First-principles data

1. ordered ZnTe0.5Se0.5 in #160, Se-on-Zn antisite defect (Se_Zn), site 3a: 0 0 0: r2SCAN+rVV10 with HSE06 band edges zero-phonon line for electron capture in charge state -1 0.93 eV, reorganization energy for electron capture by the q = -1 defect 1.30 eV
2. scheelite-type BaWO4 in I41/a, Ta on W's site: r2SCAN with HSE06 band edges (remark: further charges may be stable) zero-phonon line for electron capture in charge state 0 4.45 eV, reorganization energy for electron capture by the q = 0 defect 0.99 eV, average vibrational quantum for electron capture by a centre of charge 0 53 meV, lower bound on the Huang–Rhys factor S for electron capture in charge state 0 18.6, classical barrier for electron capture by multiphonon emission at a center of charge 0 3.02 eV, luminescence peak if a centre of charge 0 captures an electron radiatively 3.46 eV
3. Li2Mg2S3O12 in #60, substitutional C on the O site (C_O), Wyckoff 8d, x = 0.18, y = 0.17, z = 0.74: r2SCAN with HSE06 band edges (remark: further charges may be stable) zero-phonon line for electron capture in charge state +1 4.20 eV, reorganization energy for electron capture by the q = +1 defect 1.51 eV, average vibrational quantum for electron capture by a centre of charge +1 85 meV, classical barrier for electron capture by multiphonon emission at a center of charge +1 1.19 eV, luminescence peak if a centre of charge +1 captures an electron radiatively 2.69 eV, emission bandwidth at room temperature for electron capture by a center of charge +1 0.88 eV
4. Ba2ScO3F in I4mm, N on O's site, site 2a at 0 0 0.48: r2SCAN with HSE06 band edges zero-phonon line for electron capture in charge state 0 2.71 eV, reorganization energy for electron capture by the q = 0 defect 0.93 eV, average vibrational quantum for electron capture by a centre of charge 0 44 meV, lower bound on the Huang–Rhys factor S for electron capture in charge state 0 21.0, luminescence peak if a centre of charge 0 captures an electron radiatively 1.77 eV
5. Mg2NF in I41/amd, O on F's site: r2SCAN with HSE06 band edges (remark: further charges may be stable) zero-phonon line for electron capture in charge state 0 2.56 eV, reorganization energy for electron capture by the q = 0 defect 0.99 eV, average vibrational quantum for electron capture by a centre of charge 0 58 meV, lower bound on the Huang–Rhys factor S for electron capture in charge state 0 17.0, classical barrier for electron capture by multiphonon emission at a center of charge 0 0.63 eV, luminescence peak if a centre of charge 0 captures an electron radiatively 1.57 eV
6. cubic Dy<sub>2</sub>O<sub>3</sub>, Sn substitutional on Dy, site 8a at 0 0 0: r2SCAN with HSE06 band edges zero-phonon line for hole capture in charge state -1 3.54 eV, relaxation energy for hole capture in charge state -1 1.22 eV, average vibrational quantum for hole capture by a center of charge -1 47 meV, lower bound on the Huang–Rhys factor S for hole capture in charge state -1 25.8, crossing-point barrier for nonradiative multiphonon hole capture by the center in charge state -1 1.10 eV, PL band maximum ħω_max for radiative capture of a VBM hole in charge state -1 2.32 eV
7. LiSbF6 in #148, interstitial H (H_i): r2SCAN with HSE06 band edges zero-phonon line for hole capture in charge state 0 5.88 eV, relaxation energy for hole capture in charge state 0 2.28 eV, average vibrational quantum for hole capture by a center of charge 0 71 meV, lower bound on the Huang–Rhys factor S for hole capture in charge state 0 31.9, crossing-point barrier for nonradiative multiphonon hole capture by the center in charge state 0 1.43 eV, PL band maximum ħω_max for radiative capture of a VBM hole in charge state 0 3.60 eV
8. MgSrB2O5 in #14, substitutional Li on the Mg site (Li_Mg): r2SCAN with HSE06 band edges (remark: further charges may be stable) zero-phonon line for electron capture in charge state 0 4.72 eV, reorganization energy for electron capture by the q = 0 defect 1.46 eV, average vibrational quantum for electron capture by a centre of charge 0 87 meV, lower bound on the Huang–Rhys factor S for electron capture in charge state 0 16.9, classical barrier for electron capture by multiphonon emission at a center of charge 0 1.82 eV, luminescence peak if a centre of charge 0 captures an electron radiatively 3.26 eV
9. orthorhombic SiSe2, substitutional Cr on the Si site (Cr_Si): r2SCAN+rVV10 with HSE06 band edges (remark: further charges may be stable) zero-phonon line for electron capture in charge state 0 1.43 eV, average vibrational quantum for electron capture by a centre of charge 0 29 meV
10. In2ZnSe2S2 in #1, substitutional Fe on the Zn site (Fe_Zn): r2SCAN+rVV10 with HSE06 band edges zero-phonon line for electron capture in charge state +1 1.33 eV, reorganization energy for electron capture by the q = +1 defect 0.23 eV, average vibrational quantum for electron capture by a centre of charge +1 28 meV, lower bound on the Huang–Rhys factor S for electron capture in charge state +1 8.1, classical barrier for electron capture by multiphonon emission at a center of charge +1 1.30 eV, luminescence peak if a centre of charge +1 captures an electron radiatively 1.10 eV
11. Ta6O19Te2 in #176, substitutional Sb on the Te site (Sb_Te): r2SCAN+rVV10 with HSE06 band edges zero-phonon line for electron capture in charge state 0 2.53 eV, reorganization energy for electron capture by the q = 0 defect 1.09 eV, average vibrational quantum for electron capture by a centre of charge 0 70 meV, classical barrier for electron capture by multiphonon emission at a center of charge 0 0.48 eV, luminescence peak if a centre of charge 0 captures an electron radiatively 1.45 eV, emission bandwidth at room temperature for electron capture by a center of charge 0 0.69 eV
12. BeCd3Te4 in #121, Te vacancy (V_Te): r2SCAN+rVV10 with HSE06 band edges zero-phonon line for hole capture in charge state +1 1.07 eV, average vibrational quantum for hole capture by a center of charge +1 9 meV, crossing-point barrier for nonradiative multiphonon hole capture by the center in charge state +1 0.00 eV
13. ZrO2 in #29, substitutional W on the Zr site (W_Zr): HSE06 (remark: further charges may be stable) zero-phonon line for hole capture in charge state +1 2.95 eV, relaxation energy for hole capture in charge state +1 0.93 eV, average vibrational quantum for hole capture by a center of charge +1 77 meV, lower bound on the Huang–Rhys factor S for hole capture in charge state +1 12.2, crossing-point barrier for nonradiative multiphonon hole capture by the center in charge state +1 1.09 eV, PL band maximum ħω_max for radiative capture of a VBM hole in charge state +1 2.02 eV
14. AlAuTe2 in #72, substitutional Pm on the Au site (Pm_Au): r2SCAN+rVV10 with HSE06 band edges (remark: further charges may be stable) zero-phonon line for hole capture in charge state +1 0.85 eV, relaxation energy for hole capture in charge state +1 0.44 eV, average vibrational quantum for hole capture by a center of charge +1 15 meV, lower bound on the Huang–Rhys factor S for hole capture in charge state +1 30.2, crossing-point barrier for nonradiative multiphonon hole capture by the center in charge state +1 0.10 eV, PL band maximum ħω_max for radiative capture of a VBM hole in charge state +1 0.42 eV
15. Li3BS3 in Pnma, Be on B's site: r2SCAN with HSE06 band edges zero-phonon line for electron capture in charge state 0 2.79 eV, reorganization energy for electron capture by the q = 0 defect 1.06 eV, average vibrational quantum for electron capture by a centre of charge 0 43 meV, lower bound on the Huang–Rhys factor S for electron capture in charge state 0 24.9, classical barrier for electron capture by multiphonon emission at a center of charge 0 0.70 eV, luminescence peak if a centre of charge 0 captures an electron radiatively 1.73 eV
16. In2CaF8 in #12, interstitial H (H_i): r2SCAN with HSE06 band edges zero-phonon line for hole capture in charge state 0 5.40 eV, relaxation energy for hole capture in charge state 0 2.12 eV, average vibrational quantum for hole capture by a center of charge 0 51 meV, lower bound on the Huang–Rhys factor S for hole capture in charge state 0 41.3, crossing-point barrier for nonradiative multiphonon hole capture by the center in charge state 0 1.27 eV, PL band maximum ħω_max for radiative capture of a VBM hole in charge state 0 3.28 eV
17. VTa9O25 in #82, vanadium-on-Ta antisite defect, Wyckoff position 8g (0.12, 0.68, 1.0): r2SCAN with HSE06 band edges zero-phonon line for hole capture in charge state -1 2.62 eV, relaxation energy for hole capture in charge state -1 0.86 eV, average vibrational quantum for hole capture by a center of charge -1 90 meV, lower bound on the Huang–Rhys factor S for hole capture in charge state -1 9.5, crossing-point barrier for nonradiative multiphonon hole capture by the center in charge state -1 0.91 eV, PL band maximum ħω_max for radiative capture of a VBM hole in charge state -1 1.76 eV
18. InScAg2O4 in #164, In-on-Ag antisite defect (In_Ag): r2SCAN with HSE06 band edges (remark: further charges may be stable) zero-phonon line for electron capture in charge state +2 1.11 eV, reorganization energy for electron capture by the q = +2 defect 0.38 eV, average vibrational quantum for electron capture by a centre of charge +2 64 meV, classical barrier for electron capture by multiphonon emission at a center of charge +2 0.36 eV, luminescence peak if a centre of charge +2 captures an electron radiatively 0.73 eV, emission bandwidth at room temperature for electron capture by a center of charge +2 0.40 eV
19. tetragonal MgF2, native Mg interstitial (Mg_i): r2SCAN with HSE06 band edges (remark: further charges may be stable) zero-phonon line for hole capture in charge state 0 7.98 eV, average vibrational quantum for hole capture by a center of charge 0 51 meV
20. hexagonal GaInO3 in #194, native O interstitial (O_i): r2SCAN with HSE06 band edges zero-phonon line for electron capture in charge state +1 2.14 eV, reorganization energy for electron capture by the q = +1 defect 1.62 eV
21. t-VLaO4, native La interstitial (La_i): r2SCAN with HSE06 band edges (remark: further charges may be stable) zero-phonon line for hole capture in charge state +2 3.02 eV, relaxation energy for hole capture in charge state +2 1.15 eV, average vibrational quantum for hole capture by a center of charge +2 74 meV, lower bound on the Huang–Rhys factor S for hole capture in charge state +2 15.6, crossing-point barrier for nonradiative multiphonon hole capture by the center in charge state +2 0.76 eV, PL band maximum ħω_max for radiative capture of a VBM hole in charge state +2 1.87 eV
22. CsSiP2O7F in #4, substitutional S on the F site (S_F): r2SCAN with HSE06 band edges (remark: further charges may be stable) zero-phonon line for hole capture in charge state -1 3.86 eV, relaxation energy for hole capture in charge state -1 0.95 eV, average vibrational quantum for hole capture by a center of charge -1 80 meV, lower bound on the Huang–Rhys factor S for hole capture in charge state -1 11.9, crossing-point barrier for nonradiative multiphonon hole capture by the center in charge state -1 2.22 eV, PL band maximum ħω_max for radiative capture of a VBM hole in charge state -1 2.91 eV
23. K₃NbSe₄ in No. 62, thulium dopant on a potassium site, Wyckoff position 8d at (0.06, 0.55, 0.29): r2SCAN+rVV10 with HSE06 band edges (remark: further charges may be stable) zero-phonon line for electron capture in charge state +2 1.56 eV, reorganization energy for electron capture by the q = +2 defect 0.52 eV, average vibrational quantum for electron capture by a centre of charge +2 11 meV, lower bound on the Huang–Rhys factor S for electron capture in charge state +2 47.4, classical barrier for electron capture by multiphonon emission at a center of charge +2 0.52 eV, luminescence peak if a centre of charge +2 captures an electron radiatively 1.04 eV
24. SnK4O4 in #2, O vacancy (V_O), 2i position, fractional coordinates 0.03, 0.8, 0.88: r2SCAN with HSE06 band edges (remark: further charges may be stable) zero-phonon line for hole capture in charge state 0 2.16 eV, relaxation energy for hole capture in charge state 0 0.81 eV, average vibrational quantum for hole capture by a center of charge 0 47 meV, lower bound on the Huang–Rhys factor S for hole capture in charge state 0 17.4, crossing-point barrier for nonradiative multiphonon hole capture by the center in charge state 0 0.56 eV, PL band maximum ħω_max for radiative capture of a VBM hole in charge state 0 1.35 eV